Computed values

| formula | symmetry | functional | remark | result |
|---|---|---|---|---|
| tetragonal Tl2BiTe | I4/mcm | r2SCAN meta-GGA | - | magnetic moment per formula unit 0.00 μB |
| cubic FeRuRhSn | F-43m | r2SCAN meta-GGA | - | net moment per formula unit 4.7 μB |
| tetragonal IrCo8 | I4/mmm | DFT-LDA | - | net magnetic moment 11.75 μB per formula unit |
| orthorhombic CuAlSnS4 | Imma | r2SCAN+rVV10 | - | total magnetic moment 0.00 μB per formula unit |
| Cu6TaNbTe8 | P-4m2 | r2SCAN meta-GGA | - | magnetic moment 0.00 μB per formula unit |
| tetragonal CuAl3P2Se2 | P-4m2 | r2SCAN+rVV10 | - | net magnetic moment 0.00 μB per formula unit |
| hexagonal ScCoNi3As4 | P6_3/mmc | r2SCAN+rVV10 | - | magnetic moment 0.00 μB per formula unit |
| monoclinic Cs3YTe3 | C2/m | r2SCAN meta-GGA | - | total magnetic moment 0.00 μB per formula unit |
| triclinic CuTa2F12 | P-1 | r2SCAN+rVV10 | - | total spin moment 1.00 μB per formula unit |
| tetragonal V2NiCu | P4_2/mmc | r2SCAN meta-GGA | - | magnetic moment per formula unit 0.00 μB |
| monoclinic MnWPt10 | C2/m | HSE06 hybrid DFT | not the ground state | total spin moment per formula unit 6.48 μB |
| tetragonal Ta4MoSb2 | I4/mmm | r2SCAN meta-GGA | - | total magnetic moment 0.00 μB per formula unit |
| zinc silicate-III | - | HSE06 hybrid DFT | - | total magnetic moment per formula unit 0.00 μB |
| orthorhombic Al20Si4P15 | Pmma | r2SCAN meta-GGA | - | magnetic moment 0.00 μB/formula unit |
| tetragonal IrCo4 | I4/m | MS-B86bl | - | total spin moment 7.90 μB per formula unit |
| trigonal Ca9SiSb2N2 | P-3m1 | r2SCAN meta-GGA | - | net magnetic moment 0.00 μB/formula unit |
| hexagonal EuCrAl3 | P6_3/mmc | PBE+U | - | magnetic moment 0.00 μB per formula unit |
| orthorhombic TaI2Br2 | Immm | HSE06+D3 | - | total magnetic moment 0.00 μB/formula unit |
| triclinic CoSnF7 | P-1 | r2SCAN+U+rVV10 | - | total magnetic moment per formula unit 0.00 μB |
| tetragonal FeAu3Al2 | P4/mmm | r2SCAN meta-GGA | another spin order may be lower | magnetic moment 3.03 μB/formula unit |
| tetragonal Th2Pd2Sn | P4/mbm | r2SCAN meta-GGA | - | magnetic moment 0.00 μB/formula unit |
| monoclinic ScGa2RhO6 | P2_1/m | r2SCAN meta-GGA | - | magnetic moment per formula unit 0.00 μB |
| monoclinic Tl2U2O7 | C2/m | r2SCAN meta-GGA | - | total spin moment 0.00 μB/formula unit |
| monoclinic BiInO4 | P2/c | r2SCAN meta-GGA | - | net magnetic moment 0.00 μB/formula unit |